PrOsPO (P4/nmm) | r2SCAN | electronic density of states N(EF) with SO coupling: 0.17 per eV per atom
CaBi2O4 (calcium bismuth oxide) (C2/m) | HSE06 | theoretical lowest direct bandgap: 3.18 eV
SrCu6Sb4 (P-6) | r2SCAN | ρλ product along the least favorable axis: 20.8 ×10⁻¹⁶ Ω m²
Ni7PdGe8 (nickel palladium germanide) (P-1), (-111) surface plane, no spin | r2SCAN | surface formation energy: 1.38 J/m2
Pb2NbO2(SeO3)2Cl (P21), O on Cl's site, in the growth that favours it most | r²SCAN with HSE06 band edges (remark: further charges may be stable) | formation energy ΔEf with the Fermi level at the center of the bandgap: 1.34 eV
TiIrAl3 (Pm-3m) | r2SCAN | free-carrier plasma frequency: 2.00 eV | r.m.s. Fermi speed: 2.16 ×10⁵ m/s | ρ0 × λ: 29.9 ×10⁻¹⁶ Ω m²
K3Ca2PaTe6 (C2/m) | r²SCAN + SOC | spin splitting of the valence band: 0.00 meV | spin-splitting coefficient αVB: 0.00 eV Å | conduction-band spin splitting: 0.00 meV | SOC-induced spin-splitting parameter α (conduction band): 0.00 eV Å
1T-HfS2, vanadium incorporated on the Hf sublattice, in the growth that favours it most | r²SCAN+rVV10 with HSE06 band edges | E_f(q = +1, EF = E_VBM): 0.54 eV | E_f(q = -1, EF = E_VBM): 1.52 eV | E_f(q = -2, EF = E_VBM): 3.04 eV